DFT results

BaSr2MgSi2O8 in P-3m1, neutral vacancy on the Mg sublattice (V_Mg), under magnesium-rich conditions by r2SCAN => defect formation energy without geometry optimisation 10.81 eV, change in net magnetic moment 1.9 Bohr magnetons
CsCu2Br3 in Cmcm, neutral vacancy on the Cu sublattice (V_Cu), under copper-rich conditions by r²SCAN+rVV10 => defect formation energy without geometry optimisation -0.03 eV
ScFeB4 in Pbam, neutral B vacancy, site 4h at 0.11 0.55 0.5, B-rich by r2SCAN => defect formation energy without geometry optimisation 2.21 eV, change in net magnetic moment 0.0 Bohr magnetons
LaAuAl in Pnma, neutral vacancy on the Al sublattice (V_Al), under aluminum-rich conditions by r2SCAN => defect formation energy without geometry optimisation 1.64 eV
Pt3Ga7 in Im-3m, neutral vacancy on the Pt sublattice (V_Pt), under platinum-rich conditions by r2SCAN => defect formation energy without geometry optimisation 2.92 eV, change in net magnetic moment 0.0 Bohr magnetons
YNi2Si in Pnma, neutral Si vacancy, Si-rich by r2SCAN => defect formation energy without geometry optimisation 3.78 eV
wurtzite-stannite CZSiS, neutral vacancy on the Cu sublattice (V_Cu), under copper-rich conditions by r2SCAN => defect formation energy without geometry optimisation 0.68 eV
BaAu2P4 in Fddd, neutral vacancy on the Au sublattice (V_Au), under gold-rich conditions by r2SCAN => defect formation energy without geometry optimisation 1.32 eV